First-principles data

- AgAl2CuO4 (P-6m2), strontium-on-silver substitution, under the most favorable growth conditions for the defect: r²SCAN with HSE06 band edges (remark: further charges may be stable) defect formation energy of the +1 charge state for EF at the valence band edge 2.86 eV